DFT results

With r2SCAN, we obtain for Tc2RuPd intermetallic (space group P6_3/mmc) a total magnetic moment of 0.00 μB/formula unit.
Calculations on Cr2SnO5 (chromium tin oxide) (space group C2/c) with r2SCAN+U+rVV10 yield a total magnetic moment of 0.00 μB/formula unit.
Calculations on InTaS2 (indium tantalum sulfide) (space group P-6m2) with r2SCAN yield a total magnetic moment of 0.00 μB/formula unit.
With r2SCAN, we obtain for LiCu intermetallic (space group Fd-3m) a total magnetic moment of 0.00 μB/formula unit.
Calculations on MnCo7 (space group Fm-3m) with r2SCAN+rVV10 yield a total magnetic moment of 15.91 μB/formula unit.
With PBEsol, we obtain for TaVSe5 (tantalum vanadium selenide) (space group I4mm) (remark: another spin order may be lower) a total magnetic moment of 0.58 μB/formula unit.
Calculations on SrMnGe (strontium manganese germanide) (space group P4/nmm) with PBEsol (remark: other calculations of this phase find no net moment) yield a total magnetic moment of 2.18 μB/formula unit.
With r2SCAN, we obtain for Fe8Co (space group I4/mmm) a total magnetic moment of 22.34 μB/formula unit.
With r2SCAN, we obtain for MnS2 (manganese sulfide) (space group Pa-3) (remark: other calculations of this phase find no net moment) a total magnetic moment of 1.00 μB/formula unit.
With r2SCAN+rVV10, we obtain for Mg3O2(TeO3) (space group P6_3mc) a total magnetic moment of 0.00 μB/formula unit.
Calculations on SrBiFeZrO6 (space group R3) with PBEsol (remark: not the ground state) yield a total magnetic moment of 5.0 μB/formula unit.
With r2SCAN+U+rVV10, we obtain for RbVCl3 (rubidium vanadium chloride) (space group P6_3/mmc) a total magnetic moment of 0.00 μB/formula unit.
Calculations on NaRu2O4F2 (space group P4_2/mnm) with r2SCAN yield a total magnetic moment of 0.00 μB/formula unit.
Calculations on Ti5ZnSb2 (titanium zinc antimonide) (space group I4/mcm) with r2SCAN+rVV10 yield a total magnetic moment of 0.00 μB/formula unit.
Calculations on monoclinic CrCl3 with HSE03 yield a total magnetic moment of 3.0 μB/formula unit.
With r2SCAN, we obtain for Mn3Ni4Sn intermetallic (space group R-3m) a total magnetic moment of 0.00 μB/formula unit.
Calculations on skippenite (Bi2TeSe2) with HSE06+D3 yield a total magnetic moment of 0.00 μB/formula unit.
With r2SCAN+rVV10, we obtain for Nb3Te2 (space group I4/mmm) a total magnetic moment of 0.00 μB/formula unit.
With r2SCAN+rVV10, we obtain for NaPH2 (space group P2_1/m) a total magnetic moment of 0.00 μB/formula unit.
With r2SCAN, we obtain for Sr2PbBi2Si3O12 (space group P2_1/m) a total magnetic moment of 0.00 μB/formula unit.
Calculations on Na3Lu4YAg2O10 (space group R-3m) with r2SCAN yield a total magnetic moment of 0.00 μB/formula unit.
Calculations on PaGe2Si (space group P4/mmm) with r2SCAN yield a total magnetic moment of 0.00 μB/formula unit.
With r2SCAN, we obtain for SrCaHf2O6 (strontium calcium hafnium oxide) (space group I-42m) a total magnetic moment of 0.00 μB/formula unit.
Calculations on CrAg3 intermetallic (space group I4/mmm) with r2SCAN+rVV10 yield a total magnetic moment of 0.00 μB/formula unit.